DFT results

formula & space group & method & result \\
\hline
CO & Pnma, no. 62 & rev-vdW-DF2 & unit cell volume (8 atoms) 167.2 Å³ \\
IrNi5CuAu & Immm & PBEsol & unit cell volume (Z = 2) 190.0 Å³ \\
Sr2HfRuO6 & P4/mcc & SevenNet-0 (machine-learned potential) & unit cell volume (Z = 2) 265.6 Å³ \\
VWOs & P-3m1, no. 164 & r2SCAN & unit cell volume (Z = 2) 86.64 Å³ \\
Pd$_{6}$SiC$_{2}$ & P-6, no. 174 & PET-MAD-S 1.6 (machine-learned potential) & unit cell volume 114.4 Å³; number of atoms in the cell 9 \\
α-BeO & - & Tersoff (force field) & unit cell volume (4 atoms) 29.66 Å³; volume per atom 7.415 Å³ \\
Zr$_{6}$PtBiSb & P-6, no. 174 & PBEsol & unit cell volume (9 atoms) 195.5 Å³; volume per atom 21.72 Å³ \\
YAg$_{2}$Sb & P6$_{3}$/mmc, no. 194 & PET-OMat-S (machine-learned potential) & unit cell volume (Z = 2) 183.5 Å³; volume per atom 22.94 Å³ \\